BEEF-vdW run on Ca2AgAuAs2, slab cut parallel to the (11-20) plane, ~9 Å thick finished: electron affinity (EA) = 3.90 eV
r2SCAN run on SnSi4C2Ge3(100) surface [Imm2], film thickness 7.0 Å finished: surface electron affinity (EA) = 4.55 eV
HSE06 run on AsS2, neutral S vacancy (next to 1 S) in a sheet, 30-atom cell finished: electron affinity (EA) = 3.53 eV
HSE06 run on chalcopyrite silver gallium sulfide(101) surface [I-42d], terminated by S over Ga, from the bulk band edges finished: surface electron affinity (EA) = 4.34 eV
LDA run on PtPd2Te3Se3, sheet (remark: doubtful) finished: electron affinity (EA) = 4.32 eV
HSE06 run on MgZn2S3(100) surface [Imm2], terminated by MgZn2S3 over MgZn2S3, from the bulk band edges finished: surface electron affinity (EA) = 3.18 eV
HSE06 run on Cs2BaI4 [C2/m], (100) surface, 13.4 Å film finished: surface electron affinity (EA) = 1.52 eV
HSE06 run on C6H5K2NaO7 (sodium dipotassium citrate) [P-1], (010) slab, terminated by K over 2 O, from the bulk band edges finished: surface electron affinity (EA) = -0.51 eV
HSE06 run on wurtzite aluminum antimonide(10-10) surface [P6_3mc], terminated by AlSb over AlSb, from the bulk band edges finished: surface electron affinity (EA) = 3.47 eV [experimental value: AlSb (zincblende, F-43m): surface electron affinity 3.65 eV]
r2SCAN run on Sc2VO4(AsO4) [I-4m2], (110) slab, terminated by 2 O over ScAs, from the bulk band edges finished: surface electron affinity (EA) = 4.91 eV
HSE06 run on columbite-type nickel metavanadate(010) surface [Pbcn], terminated by 2 O over 4 O, from the bulk band edges finished: surface electron affinity (EA) = 5.77 eV
r2SCAN run on Ca3Al2O6 [I4/mmm], (103) surface, ending in O over Ca, from the bulk band edges finished: surface electron affinity (EA) = 2.17 eV
HSE06 run on Ca3(PO4)2 [R-3m], (10-11) surface, ending in half a plane of Ca over Ca and O, from the bulk band edges finished: surface electron affinity (EA) = -1.21 eV
WC run on Mg2Zn3S3Te2(11-20) surface [R3m], film thickness 6.1 Å finished: surface electron affinity (EA) = 3.01 eV
r2SCAN+rVV10 run on BaTm2S4(101) surface [Pnma], terminated by S over Tm, from the bulk band edges (remark: 4f levels left out) finished: surface electron affinity (EA) = 4.03 eV
r2SCAN run on Bi6WO12(11-20) surface [R-3], terminated by Bi over O and BiO, from the bulk band edges finished: surface electron affinity (EA) = 2.06 eV